HgBe4S5 [I-4m2], -3% uniaxial strain along [110]; HSE; calculated E<sub>g</sub> 3.00 eV
tetragonal Ni<sub>7</sub>ScCa<sub>2</sub>P<sub>3</sub> [I-4m2]; r²SCAN; principal EFG component V<sub>zz</sub> at the Ca site 1.15 ×10²¹ V/m²; calcium electric field gradient (EFG) asymmetry parameter 0.01; Ca quadrupolar coupling constant C<sub>Q</sub> (absolute value) 1.13 MHz; position of the highest-frequency peak in the calcium NQR spectrum 0.243 MHz; principal EFG component V<sub>zz</sub> at the Sc site 1.24 ×10²¹ V/m²; scandium electric field gradient (EFG) asymmetry parameter 0.00
trigonal FeSrTeO<sub>6</sub> [P-31c]; r2SCAN+U; pressure coefficient of the band gap dE_g/dP 2.0 meV/GPa; calculated volumetric deformation potential of the energy gap -0.18 eV; calculated logarithmic volume derivative of the minimum direct bandgap -0.29 eV; logarithmic volume derivative of the magnetic moment 0.16; inverse volume compressibility 92.4 GPa
Ta4NbCr [P4/mmm]; r²SCAN; shear modulus of elasticity 62.7 GPa; elastic modulus (E) 170 GPa; ν 0.35; mass density 14.2 g/cc; inverse volume compressibility 194 GPa; universal elastic anisotropy (A<sub>U</sub>) 0.06